Computed values

compound	space group	functional	result
CdHg2STe2	C222	SOGGA	unit cell volume (12 atoms) 328.0 Å³
VTaSi2As2	P4mm, no. 99	DFT (PBEsol)	unit-cell volume (Z = 1) 89.64 Å³
Y4NO3	Pm-3m, no. 221	AM05	unit-cell volume 109.9 Å³; number of atoms in the cell 8
MgZnSe2	R-3m	SG4	volume of the conventional unit cell (hexagonal axes) 229.9 Å³; number of formula units Z 3
LaSr2O3	P4/nmm, no. 129	DFT (r2SCAN)	conventional cell volume 822.2 Å³; number of formula units Z 8; volume per atom 17.13 Å³
Hf2Ge3Sb	Cmcm, no. 63	DFT (r2SCAN)	unit-cell volume (24 atoms) 460.6 Å³
BiSnPdAu	P3m1, no. 156	DFT (PBEsol)	cell volume 89.32 Å³; number of atoms in the cell 4; volume per atom 22.33 Å³
CuYbSb	P63/mmc, no. 194	DFT (r2SCAN)	volume of the conventional unit cell (6 atoms) 133.9 Å³
YBa5O6	C2/m, no. 12	r2SCAN+rVV10	unit-cell volume 463.9 Å³; number of atoms in the cell 24
Al5Ti3	Cmmm, no. 65	DFT (r2SCAN)	unit cell volume 254.1 Å³; number of atoms in the cell 16
Al4Ga3InAs8	R3m, no. 160	HISS	unit cell volume (hexagonal axes) 1113 Å³; number of formula units Z 3; volume per atom 23.18 Å³
MgCuIn	F-43m	DFT (LDA)	volume of the unit cell 227.5 Å³; number of formula units Z 4
NbTiZrN3	P312, no. 149	SCAN	unit cell volume 132.4 Å³; number of atoms in the cell 12
Cd2ZnRu6La6	Immm, no. 71	DFT (r2SCAN)	cell volume V (Z = 2) 678.5 Å³
Ni2LaMgSi2	P-3m1, no. 164	DFT (r2SCAN)	cell volume 101.7 Å³; number of atoms in the cell 6
GaZn2Zr	Fm-3m, no. 225	MS-PBEl	volume of the unit cell (16 atoms) 266.2 Å³
Al7CdCa2	P4mm, no. 99	r2SCAN+SOC	cell volume V (Z = 1) 212.5 Å³
SnPd2Cu	Fm-3m	DFT (r2SCAN)	cell volume V 246.1 Å³; number of formula units Z 4; volume per atom 15.38 Å³
Mn3Fe8Co	R32	MEAM (force field)	unit cell volume (hexagonal axes) 428.5 Å³; number of atoms in the cell 36
Ba2Li2CS	P-6m2	PET-MAD-S 1.6 (machine-learned potential)	volume of the conventional unit cell 131.0 Å³; number of formula units Z 1
Cs2GeF2BrCl3	Fmm2, no. 42	DFT (PBEsol)	cell volume V (36 atoms) 1023 Å³
Al5P2AsSb2	R3m, no. 160	DFT (PBEsol)	conventional cell volume (hexagonal axes) 726.1 Å³; number of atoms in the cell 30
TiNbTaBa3O9	P3m1, no. 156	DFT (r2SCAN)	unit-cell volume 202.3 Å³; number of atoms in the cell 15
Au2Cu3Na5O10	C2/m, no. 12	r2SCAN+rVV10	unit-cell volume (40 atoms) 479.6 Å³; volume per atom 11.99 Å³